First-principles data

According to DFT (LDA), fcc xenon in Fm3̄m has a volume of the conventional unit cell of 200.4 Å³ and a number of atoms in the cell of 4.
At the DFT (r2SCAN) level, Sc2SbS in Pmmn shows a unit cell volume of 175.3 Å³, a number of atoms in the cell of 8 and a volume per atom of 21.91 Å³.
At the PET-MAD-S 1.6 (machine-learned potential) level, Cs₄Pb₂Cl₄I₃Br in Amm2 shows a unit cell volume of 1221 Å³ and a number of formula units Z of 2.
According to GFN1-xTB (tight binding), SnSi₇C₈ in R3m has a volume of the unit cell (hexagonal axes, 48 atoms) of 552.5 Å³.
At the DFT-PBEsol level, wurtzite cadmium monosulfide in P6₃mc shows a cell volume V (4 atoms) of 99.35 Å³.
According to rVV10, GePbC₃ in R3̄m has a cell volume V (hexagonal axes, Z = 6) of 424.8 Å³ and a volume per atom of 14.16 Å³.
According to PET-OMat-S+D3(BJ) (machine-learned potential), Au₃SbS₃ in R3c has a unit cell volume (hexagonal axes) of 898.4 Å³ and a number of atoms in the cell of 42.
At the DFT (r2SCAN) level, LuCuTeSe in P3m1 shows a cell volume V of 100.1 Å³ and a number of formula units Z of 1.